Calculated properties

According to r2SCAN+rVV10, BeSiP2(102) in #122 has a surface energy of 1.42 J/m2. According to r2SCAN with HSE06 band edges, Ga vacancy in Ga2SiSe in I-42d has a zero-phonon energy for hole capture at a centre of charge -2 of 1.44 eV, a relaxation energy for hole capture in charge state -2 of 0.33 eV, a mean phonon energy of the q → q + 1 hole-capture transition with q = -2 of 17 meV, a HR factor S, lower limit (h⁺ capture, charge state -2) of 19.0, a classical barrier for nonradiative hole capture in charge state -2 of 0.94 eV and a peak emission energy Eem for hole capture at charge -2 (if radiative) of 1.11 eV.